First-principles data

Q: What does HSE06 give for LiCmCu2P2 (P-3m1)?
A: The calculated single-spin-channel band gap is 0.41 eV.

Task: estimate the HSE06 result for Sr2YZrO6 (P21/c).
Answer: calculated single-spin-channel band gap 6.34 eV

Q: What does HSE06 give for CuEuSb (P6_3/mmc)?
A: The calculated single-spin-channel band gap is 0.49 eV.

Task: estimate the HSE06 result for Ru2BaLiO8 (C2/m).
Answer: calculated single-spin-channel band gap 3.69 eV

Q: What does HSE06 give for Mn8AgLa7O24 (Pm-3m)?
A: The calculated single-spin-channel band gap is 4.57 eV.

Q: What does HSE06 give for AlPdSr2O6 (I4/m)?
A: The calculated single-spin-channel band gap is 2.20 eV.

Q: What does HSE06 give for Li4PaS5 (I4/m)?
A: The calculated single-spin-channel band gap is 3.32 eV.

Q: What does HSE06 give for CrCu3Se4 (I-42m)?
A: The calculated single-spin-channel band gap is 2.99 eV.

Q: What does HSE06 give for Ag3Mn2Br8 (C2/m)?
A: The calculated single-spin-channel band gap is 3.72 eV.

Task: estimate the HSE06 result for SrGaF6 (R-3m).
Answer: calculated single-spin-channel band gap 9.40 eV

Task: estimate the HSE06 result for Rh2Sr3O7 (I4/mmm).
Answer: calculated single-spin-channel band gap 0.63 eV